Computed values

Calculations on Nd1 Pr1 Te2 (R-3m, no. 166) with r²SCAN+rVV10 yield a volume of the unit cell (hexagonal axes) of 385.0 Å³, a number of atoms in the cell of 12 and a volume per atom of 32.08 Å³. Calculations on C3 Sr2 (I-43d, no. 220) with GGA-PBEsol yield a cell volume (40 atoms) of 699.6 Å³. Calculations on chromium diarsenide (P63/mmc, no. 194) with HSE yield a volume of the conventional unit cell (6 atoms) of 99.08 Å³. Calculations on S4 W2 Zn1 (Fd-3m, no. 227) with r²SCAN yield a unit cell volume (56 atoms) of 998.4 Å³ and a volume per atom of 17.83 Å³. With PET-OMat-S (machine-learned potential), we obtain for Al1 Eu1 Ge2 In1 (P3m1, no. 156) a unit cell volume of 121.8 Å³, a number of atoms in the cell of 5 and a volume per atom of 24.37 Å³. Calculations on Sn2GePb (P-6m2) with PET-OMAD-S (machine-learned potential) yield a volume of the conventional unit cell of 264.7 Å³ and a number of atoms in the cell of 8. With r²SCAN+rVV10, we obtain for Be3 Bi1 Ni5 Te1 (P4/nmm, no. 129) a unit cell volume of 270.8 Å³ and a number of atoms in the cell of 20. With Stillinger-Weber (force field), we obtain for S1 Se1 Te2 Zn4 (Ama2, no. 40) a cell volume V (32 atoms) of 796.5 Å³. Calculations on Mo2 Nb1 Ti1 (Imm2, no. 44) with PET-OMat-S (machine-learned potential) yield a unit cell volume of 132.0 Å³, a number of atoms in the cell of 8 and a volume per atom of 16.50 Å³. Calculations on Cs1 H2 K1 Pd1 (I4mm, no. 107) with r²SCAN yield a unit cell volume (10 atoms) of 245.3 Å³ and a volume per atom of 24.53 Å³. Calculations on Li5Ru4Rh6Si5 (I4/mmm) with r²SCAN yield a unit cell volume of 476.0 Å³, a number of formula units Z of 2 and a volume per atom of 11.90 Å³. Calculations on Al3 As3 Ga1 Sb1 (P3m1, no. 156) with PET-MAD-S 1.6 (machine-learned potential) yield a unit cell volume of 196.1 Å³, a number of formula units Z of 1 and a volume per atom of 24.51 Å³. Calculations on dinickel boride (I4/mcm, no. 140) with GGA-PBEsol yield a cell volume V of 101.9 Å³ and a number of formula units Z of 4. With r²SCAN, we obtain for Cr5 Ga1 (Cmmm, no. 65) a cell volume V (Z = 2) of 160.0 Å³. Calculations on Br4 Cu1 Rh1 (P2/m, no. 10) with r²SCAN+rVV10 yield a unit cell volume of 139.8 Å³ and a number of formula units Z of 1. With GGA-PBE, we obtain for paraelectric hexagonal YMnO3 (P63/mmc) a volume of the unit cell (Z = 2) of 127.5 Å³.